Al2PSb (space group P3m1, No. 156), (0001) plane strained biaxially by -3% | PET-OMat-S (machine-learned potential) | E(ε) − E(0) 18.93 meV atom⁻¹ | average of the two in-plane principal stresses (tension taken as positive) -4.066 GPa
rock-salt PbSe (space group Fm-3m), +3.6% uniaxial strain along [001] | GGA-PBEsol | E(ε) − E(0) 13.26 meV atom⁻¹ | uniaxial normal stress (compression negative) 3.887 GPa